DFT results

- rhodium platinum boride (Rh3PtB2) [Pm]: r2SCAN unit-cell volume 72.96 Å³, number of formula units Z 1, volume per atom 12.16 Å³
- AlB2-type NbB2 [P6/mmm]: PBEsol cell volume V 27.28 Å³, number of formula units Z 1, volume per atom 9.092 Å³
- Ba3 Bi1 Na3 Sb2 [P-62m]: LDA cell volume V (Z = 1) 300.5 Å³
- delafossite copper scandium oxide [R-3m]: PBEsol unit cell volume (hexagonal axes) 151.3 Å³, number of atoms in the cell 12
- Ni2Cu2Zn3Ge [Pn-3m]: HSE06 volume of the unit cell 199.2 Å³, number of atoms in the cell 16, volume per atom 12.45 Å³
- H2 Li2 O5 Se1 [P21]: MACE-MPA-0 (machine-learned potential) cell volume V (Z = 2) 240.8 Å³
- bismuth indium sulfide (Bi2In3S7) [Cmc21]: r2SCAN+rVV10 volume of the conventional unit cell (48 atoms) 1177 Å³
- lanthanum nickel rhodium arsenide (LaNiRhAs2) [P4/nmm]: r2SCAN conventional cell volume (Z = 2) 176.5 Å³
- Bi1 O6 Sb1 Sr2 [C2/m]: PBEsol conventional cell volume (20 atoms) 293.7 Å³, volume per atom 14.68 Å³
- B1 Be1 H5 [I212121]: r2SCAN conventional cell volume (28 atoms) 242.5 Å³
- Mg1 Mn4 Se2 Te3 [I-4m2]: SevenNet-0 (machine-learned potential) unit-cell volume (20 atoms) 598.3 Å³, volume per atom 29.91 Å³
- w-boron nitride [P63mc]: PET-OMAD-S (machine-learned potential) unit cell volume (4 atoms) 23.49 Å³
- YN [P63/mmc]: r2SCAN+rVV10 unit cell volume 68.12 Å³, number of formula units Z 2
- cesium thallium silver bromide (Cs2TlAgBr6) [Fm-3m]: r2SCAN+D3 volume of the conventional unit cell (Z = 4) 1360 Å³, volume per atom 34.01 Å³
- thallium indium nitride (TlIn3N4) [P3m1]: PBEsol volume of the conventional unit cell (Z = 1) 127.6 Å³
- Ga1 Li1 S1 Se1 [P3m1]: PBE+D4 cell volume (Z = 2) 168.9 Å³
- Bi2 Ge1 S1 Te3 [R3m]: rVV10 volume of the unit cell (hexagonal axes, 21 atoms) 669.0 Å³
- Ca2MgGeN [P4/mmm]: r2SCAN volume of the conventional unit cell 98.66 Å³, number of formula units Z 1, volume per atom 19.73 Å³
- potassium thallium selenide (KTlSe3) [Cmc21]: OFR2 volume of the conventional unit cell 572.6 Å³, number of atoms in the cell 20
- intermetallic Sr2Pt2In [C2/c]: r2SCAN unit-cell volume (Z = 4) 503.6 Å³
- B1 K1 Na2 P2 [C2/m]: r2SCAN+rVV10 cell volume V 301.0 Å³, number of atoms in the cell 12
- rh-indium oxide: MACE-MPA-0+D3(BJ) (machine-learned potential) unit cell volume (hexagonal axes) 390.1 Å³, number of formula units Z 6, volume per atom 13.00 Å³
- intermetallic Ta2W2Al [I4/mmm]: HSE06 unit cell volume (10 atoms) 165.7 Å³
- barium calcium copper silicide (BaCaCu2Si2) [P-3m1]: SevenNet-l3i5 (machine-learned potential) unit cell volume 135.4 Å³, number of atoms in the cell 6, volume per atom 22.56 Å³
- intermetallic NbPd [P4/mmm]: TPSS unit cell volume (2 atoms) 32.11 Å³
- titanium monotelluride [P-6m2]: HSE06 cell volume V 41.28 Å³, number of formula units Z 1
- Sb4GaVS10 [Cm]: PBE conventional cell volume 821.2 Å³, number of atoms in the cell 32
- Ga2 S1 Se1 [P-6m2]: MACE-MPA-0+D3(BJ) (machine-learned potential) conventional cell volume 189.0 Å³, number of formula units Z 2
- BiNO2F6 [Cmmm]: PBEsol+D3(BJ) (remark: doubtful: it relaxed to a cell whose proportions differ from the given one's by over 8%) unit-cell volume 271.1 Å³, number of formula units Z 2
- ZrTe2S6 [C2/m]: HSE06+D3(BJ) cell volume V (18 atoms) 413.6 Å³
- intermetallic Ca3Sr [P63/mmc]: PBEsol cell volume 348.0 Å³, number of formula units Z 2, volume per atom 43.50 Å³
- intermetallic Ag5Ga2Sn [Immm]: r2SCAN unit cell volume (Z = 2) 293.0 Å³, volume per atom 18.31 Å³